- LaTiN$_{2}$ [Pmmn, no. 59]: r²SCAN bulk modulus B 170 GPa
- HgP2 [Pna21], +0.75% uniaxial strain along [001]: optB88-vdW volume per atom 23 Å³/atom
- Mo2Al3 [I4/mmm], -2.4% biaxial strain in the (001) plane: LDA density of states within about 0.2 eV of the Fermi energy 0.600 states/eV per atom
- rock salt TiC: r²SCAN root-mean-square displacement of Ti along one axis at 0 K 0.035 angstrom, root-mean-square displacement of C along one axis at 0 K 0.050 angstrom